Simulation summary

Q: What does r²SCAN shifted to the HSE06 gap + SOC give for Rb3TaPo3Se (#160)?
A: The calculated onset above band gap is 0.02 eV, the onset of direct absorption at 10 per μm is 2.04 eV, the direct absorption at 589 nm is 12 per μm and the efficiency of an ideal solar cell 0.5 μm thick by direct absorption is 31.7 %.

Q: What does r²SCAN+U give for Li3MnAl2O6 (#2)?
A: The energy above hull is 55 meV/atom and the density is 3.24 g/cm³.